{"formula": "Co2Pt2NiAl intermetallic", "sg": "P4mm", "xc": "MACE-MPA-0 (machine-learned potential)", "ΔE_f [eV per atom]": -0.3}
{"formula": "NbTiSn2Se8 (niobium titanium tin selenide)", "sg": "C2/m", "xc": "PET-OMat-S (machine-learned potential)", "ΔE_f [eV per atom]": -0.6}
{"formula": "Sc5IrPd2 intermetallic", "sg": "I4/mcm", "xc": "r2SCAN", "ΔE_f [eV per atom]": -0.7}
{"formula": "In5NAs3Sb", "sg": "Cm", "xc": "PBEsol", "ΔE_f [eV per atom]": 0.0}
{"formula": "Mg8Ag6In intermetallic", "sg": "R-3", "xc": "r2SCAN", "ΔE_f [eV per atom]": -0.1}
{"formula": "Ni12IrCu3 intermetallic", "sg": "P4/mmm", "xc": "r2SCAN", "ΔE_f [eV per atom]": 0.0}
{"formula": "TmZnSn2 intermetallic", "sg": "P4/nmm", "xc": "r2SCAN", "ΔE_f [eV per atom]": -0.4}
{"formula": "NiGaGe (nickel gallium germanide)", "sg": "F-43m", "xc": "r2SCAN", "ΔE_f [eV per atom]": -0.3}
{"formula": "Na4H3Cl", "sg": "R-3m", "xc": "r2SCAN", "ΔE_f [eV per atom]": -0.7}
{"formula": "Ba4Pd4In intermetallic", "sg": "P42/n", "xc": "r2SCAN", "ΔE_f [eV per atom]": -0.5}
{"formula": "Zr3S2Se2Te2", "sg": "P3m1", "xc": "BEEF-vdW", "ΔE_f [eV per atom]": -1.3}
{"formula": "WSn2S5Se", "sg": "P3m1", "xc": "vdW-DF3-opt2", "ΔE_f [eV per atom]": -0.5}
{"formula": "CaAg2RuF8 (calcium silver ruthenium fluoride)", "sg": "P2/m", "xc": "r2SCAN", "ΔE_f [eV per atom]": -2.2}
{"formula": "Sc3Au4Ga4", "sg": "Immm", "xc": "r2SCAN", "ΔE_f [eV per atom]": -0.7}
{"formula": "Y2RhIrIn4 intermetallic", "sg": "Amm2", "xc": "r2SCAN", "ΔE_f [eV per atom]": -0.7}
{"formula": "beta-VTeO4", "sg": "P21/c", "xc": "r2SCANh", "ΔE_f [eV per atom]": -1.9}
{"formula": "PbCrTeO6", "sg": "C2", "xc": "r2SCAN", "ΔE_f [eV per atom]": -1.5}
{"formula": "Dy2MoO5 (dysprosium molybdenum oxide)", "sg": "C2/m", "xc": "r2SCAN", "ΔE_f [eV per atom]": -3.3}
{"formula": "In3AsSb2", "sg": "P63mc", "xc": "PBEsol", "ΔE_f [eV per atom]": -0.1}
{"formula": "Li6YLuSb4 (lithium yttrium lutetium antimonide)", "sg": "C2/m", "xc": "r2SCAN", "ΔE_f [eV per atom]": -0.9}
{"formula": "Ni2PdSb (nickel palladium antimonide)", "sg": "I4/mmm", "xc": "r2SCAN", "ΔE_f [eV per atom]": -0.1}
{"formula": "Mn2Au3Sb3 (manganese gold antimonide)", "sg": "P4/mmm", "xc": "r2SCAN+rVV10", "ΔE_f [eV per atom]": -0.1}
{"formula": "V5Fe", "sg": "Cmmm", "xc": "RPA@r2SCAN", "ΔE_f [eV per atom]": -0.1}
{"formula": "Mg2HgS2Te", "sg": "Imm2", "xc": "MACE-MPA-0 (machine-learned potential)", "ΔE_f [eV per atom]": -0.9}
{"formula": "SrScBi intermetallic", "sg": "I4/mmm", "xc": "r2SCAN+rVV10", "ΔE_f [eV per atom]": -0.8}
{"formula": "potassium fluorotrioxochromate(VI)", "sg": "P1", "xc": "r2SCAN", "ΔE_f [eV per atom]": -2.2}
{"formula": "Ga5Al3As8 (gallium aluminum arsenide)", "sg": "P-4", "xc": "HSEsol", "ΔE_f [eV per atom]": -0.5}
{"formula": "Ta2NbTe2Se4", "sg": "P3m1", "xc": "r2SCAN+rVV10", "ΔE_f [eV per atom]": -0.8}
{"formula": "KBH4", "sg": "P42/nmc", "xc": "BLYP", "ΔE_f [eV per atom]": -0.5, "experiment": "KBH4 (cubic, Fm-3m): formation enthalpy = -227 kJ/mol, or -0.392 eV/atom"}
{"formula": "Rb2SeCl4Br2", "sg": "I4/mmm", "xc": "BLYP", "ΔE_f [eV per atom]": -1.1}
{"formula": "K2MgGeCl6", "sg": "R-3", "xc": "AM05", "ΔE_f [eV per atom]": -1.5}
{"formula": "NaAg2Cd4 intermetallic", "sg": "I4/mmm", "xc": "r2SCAN", "ΔE_f [eV per atom]": -0.1}